Calculated properties

[DFT (r2SCAN)] Ca2NiIrO6 in C2/m, No. 12: largest atomic magnetic moment = 1.58 μ_B, saturation magnetisation μ_0M_s = 0.00 T
[r2SCAN+U+rVV10] MnCl in R-3m, No. 166: largest atomic magnetic moment = 4.37 μ_B, saturation magnetisation μ_0M_s = 0.00 T, energy of the lowest non-ferromagnetic order relative to the ferromagnetic state = -309 meV per magnetic atom